{"compound": "ordered CdSe₀.₅Te₀.₅", "space_group": "P3m1", "method": "PBE", "cell volume [Å³]": 132.0, "number of atoms in the cell": 4, "volume per atom [Å³]": 32.99}
{"compound": "Rb₂MnF₅", "space_group": "P4/mmm", "method": "r²SCAN", "cell volume [Å³]": 150.9, "number of atoms in the cell": 8}
{"compound": "Pb₃SnHgSe₅", "space_group": "R3m", "method": "OFR2", "cell volume (hexagonal axes, 30 atoms) [Å³]": 808.0, "volume per atom [Å³]": 26.93}
{"compound": "Pt₈Ge₃Si₅", "space_group": "Cm", "method": "PBEsol", "cell volume [Å³]": 492.5, "number of formula units Z": 2, "volume per atom [Å³]": 15.39}
{"compound": "RuAsP", "space_group": "Pmn2₁", "method": "r²SCAN", "cell volume (Z = 2) [Å³]": 94.20}
{"compound": "HgMo₃Te₃", "space_group": "P6₃/m", "method": "r²SCAN", "cell volume (Z = 2) [Å³]": 395.5}
{"compound": "Nb₃Mo₂Pd", "space_group": "P4/mmm", "method": "r²SCAN", "cell volume [Å³]": 100.3, "number of atoms in the cell": 6, "volume per atom [Å³]": 16.72}
{"compound": "Er₂Ni₂I", "space_group": "Cmmm", "method": "r²SCAN", "cell volume (10 atoms) [Å³]": 211.3}
{"compound": "SrCa₂As₂", "space_group": "P-3m1", "method": "r²SCAN", "cell volume (Z = 1) [Å³]": 153.0, "volume per atom [Å³]": 30.60}
{"compound": "Mn₃PtNi₂Sb₃", "space_group": "P3m1", "method": "PET-OMat-S (machine-learned potential)", "cell volume [Å³]": 164.4, "number of atoms in the cell": 9}
{"compound": "Ga₂SbAsSe₂", "space_group": "Pbam", "method": "r²SCAN", "cell volume [Å³]": 656.4, "number of formula units Z": 4}
{"compound": "Pb₄AsP₃", "space_group": "P-1", "method": "r2SCAN+rVV10", "cell volume [Å³]": 468.2, "number of formula units Z": 2}
{"compound": "Al₄BAs₄Sb", "space_group": "R3m", "method": "PBEsol", "cell volume (hexagonal axes, Z = 3) [Å³]": 666.3}
{"compound": "CaLa₂S₂F₄", "space_group": "I4/mmm", "method": "r²SCAN", "cell volume (Z = 2) [Å³]": 310.5}
{"compound": "TiVO₄", "space_group": "Cmmm", "method": "PBE", "cell volume [Å³]": 124.4, "number of atoms in the cell": 12}
{"compound": "Pt₃Ag₅", "space_group": "R-3m", "method": "EAM (force field)", "cell volume (hexagonal axes) [Å³]": 372.5, "number of atoms in the cell": 24}